Calculated properties

formula	symmetry	functional	remark	M$_{tot}$ [μB per formula unit]
ZrTi$_{4}$C$_{5}$	C2/m	r2SCAN	-	0.00
Fe2PtCoNi4	P4/mmm	HSE06	another spin order may be lower	11.91
Mn$_{7}$TaO$_{12}$	Im$\bar{3}$	r2SCAN	the magnetic order is undecided	0.00
CrTiZrN$_{3}$	I4mm	HSE12	another spin order may be lower	2.89
Cs$_{2}$LiCu$_{5}$Se$_{6}$	P$\bar{4}$m2	r2SCAN	-	0.00
NaCaRh$_{4}$Ge$_{4}$	P4/mmm	r2SCAN	-	0.00
Eu$_{2}$AuPb	P4/mmm	r2SCAN	-	0.00
Rb$_{2}$Mo$_{3}$O$_{9}$(TeO$_{3}$)	P31c	r2SCAN	-	0.00